- triclinic C20H15NO3 [P-1, no. 2]: r2SCAN+rVV10 shifted to the HSE06 gap onset of direct absorption at 1 per μm 2.80 eV, theoretical onset above band gap 0.06 eV, onset of direct absorption at 10 per μm 2.83 eV, direct absorption at 589 nm 0.00 per μm, efficiency of an ideal solar cell 0.5 μm thick by direct absorption 6.6 %
- C6H6AsBrO3 [P21/c]: r2SCAN+rVV10 field gradient Vzz (As) -10.7 ×10²¹ V/m², field gradient's asymmetry (As) 0.62, quadrupole coupling size (As) 80.8 MHz, highest NQR line (As) 42.9 MHz, field gradient Vzz (Br) 73.9 ×10²¹ V/m², field gradient's asymmetry (Br) 0.12
- YZr2N3 [I4/mmm], -1% biaxial strain in the (001) plane: r2SCAN lowest optical phonon at the zone centre (negative if imaginary) 177.4 cm⁻¹
- TiO2(101) [I41/amd] grown on PbSe(110): r2SCAN+rVV10 with HSE06 band edges valence offset (film less substrate) -3.42 eV
- tetragonal IrKP [P4/nmm, no. 129]: r2SCAN+rVV10 states at the Fermi level 0.47 per eV per atom
- scheelite-type BaMoO4 [I41/a], O vacancy: r2SCAN with HSE06 band edges (remark: further charges may be stable) unpaired electrons (charge +2) 0.00, unpaired electrons (charge 0) 0.00, unpaired electrons (charge -1) 1
- tetragonal Lu4Se3Si [I4/mmm, no. 139]: PET-OMat-S (machine-learned potential) shear modulus (Hill average) 43.92 GPa, Young's modulus (Hill average) 110.8 GPa, elastic constant C11 199.2 GPa, elastic constant C12 21.89 GPa, elastic constant C13 21.23 GPa, elastic constant C33 169.4 GPa
- Sc2Au2CuAg [I4/mmm]: PBEsol bulk modulus 124 GPa